| formula | space group | theory | result |
|---|---|---|---|
| Er1 Fe3 Ge2 | #194 | r²SCAN | unit-cell volume (Z = 2) 187.7 Å³ |
| B19 MoIr | - | r²SCAN | unit-cell volume 58.92 Å³; number of formula units Z 2; volume per atom 14.73 Å³ |
| Mo1 N2 Ti1 | #123 | PET-OMat-S (machine-learned potential) | volume of the conventional unit cell 39.43 Å³; number of atoms in the cell 4 |
| Co2PtNi | Pmmm | PBEsol | conventional cell volume (Z = 1) 47.21 Å³; volume per atom 11.80 Å³ |
| Ba1 S4 Se3 | #143 | r²SCAN+rVV10 | unit cell volume (Z = 3) 666.7 Å³ |
| Co4 Ge1 Mn3 | #229 | r²SCAN | unit-cell volume 184.2 Å³; number of formula units Z 2 |
| Hf2SnSb3 | P-4m2 | PBEsol | cell volume V 138.9 Å³; number of atoms in the cell 6 |
| LuNiC2 | Amm2 | AM05 | cell volume V (Z = 2) 89.60 Å³ |
| Al4 Cd1 O8 Zn1 | #216 | LDA | cell volume V (56 atoms) 545.7 Å³; volume per atom 9.745 Å³ |
| Cu6 Nb1 O8 | #22 | r²SCAN+U | volume of the conventional unit cell (Z = 4) 762.6 Å³; volume per atom 12.71 Å³ |
| Zr2Ag5B2 | P-3m1 | r²SCAN | unit cell volume 145.0 Å³; number of atoms in the cell 9; volume per atom 16.11 Å³ |
| In4Al3P6As | R3m | r²SCAN | volume of the unit cell (hexagonal axes) 997.7 Å³; number of atoms in the cell 42; volume per atom 23.76 Å³ |